Simulation summary

Formula, Symmetry, Case, Functional, Result
HfZr2TiO8, "P-42m, no. 111", (100) plane strained biaxially by +1%, G0W0+BSE, binding energy Eb of the lowest-energy direct exciton 0.632 eV; spectral position of the lowest-energy bright exciton 4.779 eV; index of refraction n at a wavelength of 589 nm accounting for electron-hole attraction 2.314
BaBO3, "P1, no. 1", -, HSE06+BSE, binding energy Eb of the lowest-energy direct exciton 3.278 eV
CaH2F4, "Fddd, no. 70", -, HSE06+BSE, binding energy Eb of the lowest-energy direct exciton 1.708 eV; spectral position of the lowest-energy bright exciton 8.434 eV; index of refraction n at a wavelength of 589 nm accounting for electron-hole attraction 1.450
Li2HfF6, "P312, no. 149", -, HSE06+BSE, binding energy Eb of the lowest-energy direct exciton 3.005 eV; spectral position of the lowest-energy bright exciton 6.980 eV; index of refraction n at a wavelength of 589 nm accounting for electron-hole attraction 1.543
MgSc2O4, "Cmce, no. 64", in the MgLu2O4 lattice, HSE06+BSE, binding energy Eb of the lowest-energy direct exciton 0.540 eV; index of refraction n at a wavelength of 589 nm accounting for electron-hole attraction 2.108
Li6PO5Br, "F-43m, no. 216", -, HSE06+BSE, binding energy Eb of the lowest-energy direct exciton 0.850 eV; spectral position of the lowest-energy bright exciton 6.249 eV; index of refraction n at a wavelength of 589 nm accounting for electron-hole attraction 1.774
Na4H2ClBr, "P2/m, no. 10", pressure: 6 GPa, HSE06+BSE, binding energy Eb of the lowest-energy direct exciton 0.730 eV; spectral position of the lowest-energy bright exciton 4.478 eV; index of refraction n at a wavelength of 589 nm accounting for electron-hole attraction 1.971
RbKMgGeO4, I-4, -, HSE06+BSE, binding energy Eb of the lowest-energy direct exciton 0.781 eV; index of refraction n at a wavelength of 589 nm accounting for electron-hole attraction 1.764
Li2HgI4, "I-42m, no. 121", pressure: 0.5 GPa, HSE06+BSE, binding energy Eb of the lowest-energy direct exciton 0.482 eV; spectral position of the lowest-energy bright exciton 2.564 eV
SiH8, I-4m2, at 0.5 GPa, G0W0+BSE, binding energy Eb of the lowest-energy direct exciton 2.400 eV; spectral position of the lowest-energy bright exciton 8.801 eV; index of refraction n at a wavelength of 589 nm accounting for electron-hole attraction 1.522
MgSc2HfO6, "R-3, no. 148", -, G0W0+BSE, binding energy Eb of the lowest-energy direct exciton 0.911 eV; spectral position of the lowest-energy bright exciton 6.080 eV; index of refraction n at a wavelength of 589 nm accounting for electron-hole attraction 2.027
Li3PSe3S, "Cm, no. 8", -, HSE06+BSE, binding energy Eb of the lowest-energy direct exciton 0.676 eV